Calculated properties

[PET-OMAD-S (machine-learned potential)] zincblende indium monobismuthide (InBi): isotropically averaged linear thermal expansion coefficient (TEC) at room temperature = 7.075 ppm/K, overall Grueneisen parameter (T = 300 K) = 0.696, heat capacity C_p at room temperature = 49.12 J/(mol K), entropy at 298.15 K = 103.10 J/(mol K) [lab value: InBi (P4/nmm): linear thermal expansion coefficient -86 10⁻⁶/K (along c, 300 K); InBi (B10 tetragonal, P4/nmm): Grüneisen parameter 0.6 (298 K, approximate value)]
[PBEsol+DMFT] sodium nickel dioxide (NaNiO2) (space group No. 14): Sommerfeld coefficient γ = 39.540 mJ/(mol K²)
[r2SCAN meta-GGA] Co4Si5 (space group P21/m): energy above the convex hull = 90 meV per atom, cohesion energy = 5.06 eV per atom, density of states at the Fermi energy = 0.19 per eV per atom, bare Sommerfeld coefficient = 4.14 mJ/(mol K²), crystallographic density D_x = 5.85 g/cm^3
[PBEsol+DMFT] vanadium digermanide (VGe2) (space group No. 139): Sommerfeld coefficient γ = 3.630 mJ/(mol K²)
[PBEsol+DMFT] Ti2RuFe2IrZnGa (space group I212121): Sommerfeld coefficient γ = 40.656 mJ/(mol K²)
[r²SCAN, harmonic] AgGaAl4S8 (space group No. 216): edge wavenumber ratio ν_high/ν_low for the first gap in the r2SCAN lattice vibration spectrum (1 in the absence of a gap) = 1.02, zero-point energy (ZPE) calculated with r2SCAN = 47.3 meV per atom, vibrational entropy S_vib at 298 K (r2SCAN) = 346 J/(mol K)
[r2SCAN meta-GGA] ZrCu3Al2 (space group No. 191): energy above the convex hull = 90 meV per atom, cohesion energy = 4.40 eV per atom, density of states at the Fermi energy = 0.47 per eV per atom, bare Sommerfeld coefficient = 6.60 mJ/(mol K²), crystallographic density D_x = 6.34 g/cm^3
[r2SCAN meta-GGA] Fe8As (space group I4/mmm): energy above the convex hull = 84 meV per atom, cohesion energy = 4.42 eV per atom, density of states at the Fermi energy = 0.61 per eV per atom, bare Sommerfeld coefficient = 13.05 mJ/(mol K²), crystallographic density D_x = 7.91 g/cm^3
[r2SCAN meta-GGA] Li4CaYb2As2P2 (space group No. 71): energy above the convex hull = 46 meV per atom, cohesion energy = 3.39 eV per atom, density of states at the Fermi energy = 0.54 per eV per atom, bare Sommerfeld coefficient = 14.1 mJ/(mol K²), crystallographic density D_x = 5.21 g/cm^3, formation energy with SOC = -1.119 eV per atom
[r²SCAN+rVV10] Ba4Ga4SnSe12 (space group No. 114): C_V,m at 50 K = 229 J/(mol K), C_V,m at 100 K = 382 J/(mol K), C_V,m at 200 K = 477 J/(mol K), C_V,m at 298 K = 502 J/(mol K), C_V,m at 600 K = 519 J/(mol K), C_V,m at 1000 K = 521 J/(mol K)
[r2SCAN meta-GGA] CaNiGa3Ge (space group No. 107): energy above the convex hull = 75 meV per atom, cohesion energy = 3.61 eV per atom, density of states at the Fermi energy = 0.30 per eV per atom, bare Sommerfeld coefficient = 4.26 mJ/(mol K²), crystallographic density D_x = 6.01 g/cm^3
[PBEsol+DMFT] ZrIrCo (space group No. 74), -1.5% equibiaxial strain in (010): Sommerfeld coefficient γ = 10.791 mJ/(mol K²)
[r²SCAN+U] La2TiVO6 (space group No. 14): S_vib(50 K) = 14 J/(mol K), S_vib(100 K) = 53 J/(mol K), S_vib(200 K) = 139 J/(mol K), S_vib(298 K) = 212 J/(mol K), S_vib(600 K) = 366 J/(mol K), S_vib(1000 K) = 489 J/(mol K)
[r2SCAN meta-GGA] CsCo2S2 (space group No. 139): energy above the convex hull = 46 meV per atom, cohesion energy = 3.93 eV per atom, density of states at the Fermi energy = 0.45 per eV per atom, bare Sommerfeld coefficient = 5.25 mJ/(mol K²), crystallographic density D_x = 5.03 g/cm^3
[DFT (PBEsol)] MgBeSi2As4 (space group No. 82): isotropically averaged linear thermal expansion coefficient (TEC) at room temperature = 4.308 ppm/K, overall Grueneisen parameter (T = 300 K) = 0.544, heat capacity C_p at room temperature = 172.48 J/(mol K), entropy at 298.15 K = 213.44 J/(mol K)
[PBEsol+DMFT] Ir4Ni (space group R-3m): Sommerfeld coefficient γ = 15.700 mJ/(mol K²)
[r2SCAN meta-GGA] BaSn2Ge2 (space group I4/mmm): energy above the convex hull = 161 meV per atom, cohesion energy = 3.52 eV per atom, density of states at the Fermi energy = 0.35 per eV per atom, bare Sommerfeld coefficient = 4.15 mJ/(mol K²), crystallographic density D_x = 6.04 g/cm^3, formation energy with SOC = -0.256 eV per atom
[r²SCAN+rVV10] amorphous Sb21Ge10Te59Se10 (remark: a learned potential made the glass): lattice vibrational entropy at room temperature = 5.88 k_B per atom, zero-point energy = 18.6 meV per atom
[PBEsol+DMFT] Mg2CoSn (space group No. 194): Sommerfeld coefficient γ = 7.352 mJ/(mol K²)
[r2SCAN meta-GGA] beta-strontium disilicide (SrSi2): energy above the convex hull = 11 meV per atom, cohesion energy = 4.12 eV per atom, density of states at the Fermi energy = 0.28 per eV per atom, bare Sommerfeld coefficient = 1.98 mJ/(mol K²), crystallographic density D_x = 3.50 g/cm^3 [lab value: density 3.51 g/cm³ (α-ThSi2 type, high-pressure high-temperature synthesised form, X-ray diffraction)]
[PBEsol+DMFT] Fe2PtGa3 (space group No. 123): Sommerfeld coefficient γ = 16.842 mJ/(mol K²)
[PBEsol+DMFT] Co3Al2 (space group R-3m), -1.6% uniaxial strain along [0001]: Sommerfeld coefficient γ = 43.525 mJ/(mol K²)
[PBEsol+DMFT] (110) Sc5CoGa4 surface (space group No. 123), 6.8 Å thick: Sommerfeld coefficient γ = 27.02 mJ/(mol K²)
[a learned potential, harmonic, on a structure that the potential relaxed and DFT didn't] MgGeAs2 (space group I-42d): first phononic band gap edge ratio from a machine-learned interatomic potential (upper/lower, 1 when there is no gap) = 1.14, MLIP zero-point energy E_ZPE = 36.3 meV per atom, vibrational entropy at 298 K from a machine-learning potential = 125.6 J/(mol K)